Computed values

Rh-Pt-Zn-Ga compound RhPtZnGa (F-43m, no. 216) / r2SCAN / plasma frequency: 5.72 eV / Fermi velocity v_F (rms): 4.94 ×10⁵ m/s / interconnect figure of merit ρλ: 11.0 ×10⁻¹⁶ Ω m²
Ba-Rh-Zn compound Ba3RhZn2 (Pnma, no. 62) / r2SCAN / plasma frequency: 1.70 eV / Fermi velocity v_F (rms): 2.21 ×10⁵ m/s / interconnect figure of merit ρλ: 42.1 ×10⁻¹⁶ Ω m² / minimum plasma frequency: 1.34 eV / largest principal plasma frequency: 2.24 eV / figure of merit ρλ along the optimal transport axis: 27.4 ×10⁻¹⁶ Ω m²
B2 ScPt (Pm-3m) / r2SCAN / plasma frequency: 7.49 eV / Fermi velocity v_F (rms): 8.37 ×10⁵ m/s / interconnect figure of merit ρλ: 7.48 ×10⁻¹⁶ Ω m²
cobalt nickel arsenide CoNi5As (P4/mmm, no. 123) / r2SCAN / plasma frequency: 2.76 eV / Fermi velocity v_F (rms): 2.48 ×10⁵ m/s / interconnect figure of merit ρλ: 17.8 ×10⁻¹⁶ Ω m² / minimum plasma frequency: 2.12 eV / largest principal plasma frequency: 3.03 eV / figure of merit ρλ along the optimal transport axis: 14.5 ×10⁻¹⁶ Ω m²
Sr-Ca-Au-Al compound SrCaAuAl (Amm2, no. 38) / r2SCAN / plasma frequency: 4.33 eV / Fermi velocity v_F (rms): 5.08 ×10⁵ m/s / interconnect figure of merit ρλ: 14.5 ×10⁻¹⁶ Ω m² / minimum plasma frequency: 2.65 eV / largest principal plasma frequency: 5.51 eV / figure of merit ρλ along the optimal transport axis: 9.58 ×10⁻¹⁶ Ω m²
Ni5InSe8 (F-43m) / r2SCAN / plasma frequency: 2.33 eV / Fermi velocity v_F (rms): 3.26 ×10⁵ m/s / interconnect figure of merit ρλ: 32.3 ×10⁻¹⁶ Ω m² / transport spin polarization: 100 %
La3InO3 (C2/m) / r2SCAN / plasma frequency: 2.00 eV / Fermi velocity v_F (rms): 4.63 ×10⁵ m/s / interconnect figure of merit ρλ: 71.1 ×10⁻¹⁶ Ω m² / minimum plasma frequency: 0.35 eV / largest principal plasma frequency: 3.39 eV / figure of merit ρλ along the optimal transport axis: 25.4 ×10⁻¹⁶ Ω m²
La4Pt2In5 (P2/m) / r2SCAN / plasma frequency: 3.29 eV / Fermi velocity v_F (rms): 3.99 ×10⁵ m/s / interconnect figure of merit ρλ: 19.9 ×10⁻¹⁶ Ω m² / minimum plasma frequency: 2.72 eV / largest principal plasma frequency: 4.15 eV / figure of merit ρλ along the optimal transport axis: 13.6 ×10⁻¹⁶ Ω m²
Ni15AlSi4 (P4/mmm) / r2SCAN / plasma frequency: 1.90 eV / Fermi velocity v_F (rms): 1.65 ×10⁵ m/s / interconnect figure of merit ρλ: 27.0 ×10⁻¹⁶ Ω m² / minimum plasma frequency: 1.70 eV / largest principal plasma frequency: 2.00 eV / figure of merit ρλ along the optimal transport axis: 23.4 ×10⁻¹⁶ Ω m²
Mg4Pt2GeSi (P-6m2, no. 187) / r2SCAN / plasma frequency: 4.32 eV / Fermi velocity v_F (rms): 7.95 ×10⁵ m/s / interconnect figure of merit ρλ: 21.9 ×10⁻¹⁶ Ω m² / minimum plasma frequency: 2.20 eV / largest principal plasma frequency: 5.06 eV / figure of merit ρλ along the optimal transport axis: 16.3 ×10⁻¹⁶ Ω m²
Sr-Hg compound SrHg (Pm-3m, no. 221) / r2SCAN / plasma frequency: 5.51 eV / Fermi velocity v_F (rms): 7.61 ×10⁵ m/s / interconnect figure of merit ρλ: 13.5 ×10⁻¹⁶ Ω m²
V4C2PS (P-6m2) / r2SCAN / plasma frequency: 3.99 eV / Fermi velocity v_F (rms): 3.55 ×10⁵ m/s / interconnect figure of merit ρλ: 11.5 ×10⁻¹⁶ Ω m² / minimum plasma frequency: 3.87 eV / largest principal plasma frequency: 4.05 eV / figure of merit ρλ along the optimal transport axis: 11.0 ×10⁻¹⁶ Ω m²
silver tin iridium sulfide AgSnIrS3 (Cmcm, no. 63) / r2SCAN / plasma frequency: 0.45 eV / Fermi velocity v_F (rms): 1.98 ×10⁵ m/s / interconnect figure of merit ρλ: 516 ×10⁻¹⁶ Ω m² / minimum plasma frequency: 0.42 eV / largest principal plasma frequency: 0.51 eV / figure of merit ρλ along the optimal transport axis: 415 ×10⁻¹⁶ Ω m²
magnesium nickel palladium germanide Mg2NiPdGe2 (Ibam, no. 72) / r2SCAN / plasma frequency: 4.96 eV / Fermi velocity v_F (rms): 5.54 ×10⁵ m/s / interconnect figure of merit ρλ: 11.5 ×10⁻¹⁶ Ω m² / minimum plasma frequency: 4.65 eV / largest principal plasma frequency: 5.13 eV / figure of merit ρλ along the optimal transport axis: 10.3 ×10⁻¹⁶ Ω m²
Au-Zn compound AuZn2 (I4/mmm, no. 139) / r2SCAN / plasma frequency: 8.69 eV / Fermi velocity v_F (rms): 13.6 ×10⁵ m/s / interconnect figure of merit ρλ: 9.14 ×10⁻¹⁶ Ω m² / minimum plasma frequency: 8.54 eV / largest principal plasma frequency: 8.76 eV / figure of merit ρλ along the optimal transport axis: 9.03 ×10⁻¹⁶ Ω m²
V-Ru-Pd compound V2Ru3Pd3 (Pmmm, no. 47) / r2SCAN / plasma frequency: 4.62 eV / Fermi velocity v_F (rms): 4.15 ×10⁵ m/s / interconnect figure of merit ρλ: 10.6 ×10⁻¹⁶ Ω m² / minimum plasma frequency: 3.63 eV / largest principal plasma frequency: 5.41 eV / figure of merit ρλ along the optimal transport axis: 8.05 ×10⁻¹⁶ Ω m²